orthorhombic Cu2NiZr3 in #65 by DFT-r2SCAN -> hull distance 83 meV per atom, cohesive energy of the solid 5.10 eV atom⁻¹, D(EF) 0.85 per eV per atom, γ_bare 12.00 mJ/(mol K²), crystal density 7.49 g/cm^3
tetragonal Pt2RhTi5 in #115 by DFT-r2SCAN -> hull distance 0.0 meV per atom, cohesive energy of the solid 5.85 eV atom⁻¹, D(EF) 0.67 per eV per atom, γ_bare 12.56 mJ/(mol K²), crystal density 9.88 g/cm^3, ΔEf with SOC -0.827 eV atom⁻¹
hexagonal Ag2Ni3Ba in #191 by PBEsol+DMFT -> electronic specific heat coefficient Cel/T 27.276 mJ/(mol K²)
orthorhombic RuNpSbH2 in #63 by DFT-r2SCAN -> hull distance 12 meV per atom, cohesive energy of the solid 4.09 eV atom⁻¹, D(EF) 0.37 per eV per atom, γ_bare 4.35 mJ/(mol K²), crystal density 10.96 g/cm^3, ΔEf with SOC -0.482 eV atom⁻¹
glassy Co72Fe10Ta11Zr7 by DFT-r2SCAN (remark: a learned potential made the glass; some cells are partly ordered) -> vibrational entropy S_vib at 300 K 3.81 k_B per atom, ZPVE 33.8 meV per atom
SrRh2InSn in P4/nmm by DFT-r2SCAN -> hull distance 0.0 meV per atom, cohesive energy of the solid 4.31 eV atom⁻¹, D(EF) 0.45 per eV per atom, γ_bare 5.35 mJ/(mol K²), crystal density 7.90 g/cm^3, ΔEf with SOC -0.642 eV atom⁻¹
Ta4Ni3Te16 in C2/m by r2SCAN+rVV10 -> hull distance 17 meV per atom, cohesive energy of the solid 4.16 eV atom⁻¹, D(EF) 0.22 per eV per atom, γ_bare 12.0 mJ/(mol K²), crystal density 8.00 g/cm^3, ΔEf with SOC -0.326 eV atom⁻¹
orthorhombic Ir3Mo in #59 by DFT-r2SCAN -> hull distance 29 meV per atom, cohesive energy of the solid 7.08 eV atom⁻¹, D(EF) 0.62 per eV per atom, γ_bare 5.84 mJ/(mol K²), crystal density 19.37 g/cm^3, ΔEf with SOC -0.327 eV atom⁻¹
BaSrTe4 in P4/nbm by r2SCAN+rVV10 -> entropy of lattice vibrations at 50 K 60.0 J/(mol K), entropy of lattice vibrations at 100 K 136.8 J/(mol K), entropy of lattice vibrations at 200 K 231.6 J/(mol K), entropy of lattice vibrations at 298 K 289.8 J/(mol K), entropy of lattice vibrations at 600 K 393.0 J/(mol K), entropy of lattice vibrations at 1000 K 469.2 J/(mol K)
tetragonal Pd5HfSi in #123 by DFT-r2SCAN -> entropy of lattice vibrations at 50 K 19.6 J/(mol K), entropy of lattice vibrations at 100 K 74.9 J/(mol K), entropy of lattice vibrations at 200 K 168.0 J/(mol K), entropy of lattice vibrations at 298 K 231.7 J/(mol K), entropy of lattice vibrations at 600 K 349.3 J/(mol K), entropy of lattice vibrations at 1000 K 437.5 J/(mol K)
B3 magnesium selenide (MgSe) by DFT-r2SCAN -> average linear thermal expansion coefficient at 300 K 5.783 ppm/K, Grüneisen coefficient at a temperature of 300 K 0.603, constant-pressure heat capacity at 300 K 45.96 J/(mol K), entropy at 298.15 K 63.88 J/(mol K); vs experiment: MgSe (phase not stated): standard entropy 62.8 J/(mol K) (298 K); MgSe (rock salt, Fm-3m): heat capacity 47.98 J/(mol K) (298 K)
orthorhombic Ni4La3Ge2Si2 in #71 by DFT-r2SCAN -> hull distance 16 meV per atom, cohesive energy of the solid 5.09 eV atom⁻¹, D(EF) 0.74 per eV per atom, γ_bare 19.2 mJ/(mol K²), crystal density 6.83 g/cm^3
hexagonal Sn4Ga2Mn6Hf in #191 by DFT-r2SCAN -> hull distance 20 meV per atom, cohesive energy of the solid 3.57 eV atom⁻¹, D(EF) 0.49 per eV per atom, γ_bare 15.1 mJ/(mol K²), crystal density 8.05 g/cm^3, ΔEf with SOC -0.151 eV atom⁻¹
triclinic ScAu3O6 in #2 by DFT-r2SCAN -> constant-volume heat capacity at 50 K 41 J/(mol K), constant-volume heat capacity at 100 K 92 J/(mol K), constant-volume heat capacity at 200 K 152 J/(mol K), constant-volume heat capacity at 298 K 189 J/(mol K), constant-volume heat capacity at 600 K 230 J/(mol K), constant-volume heat capacity at 1000 K 242 J/(mol K)
ScRuC2 in P4/nmm by PBEsol+DMFT -> electronic specific heat coefficient Cel/T 7.032 mJ/(mol K²)
tetragonal AuPt3Mg4 in #123 by DFT-r2SCAN -> hull distance 7 meV per atom, cohesive energy of the solid 4.24 eV atom⁻¹, D(EF) 0.22 per eV per atom, γ_bare 4.24 mJ/(mol K²), crystal density 11.45 g/cm^3, ΔEf with SOC -0.802 eV atom⁻¹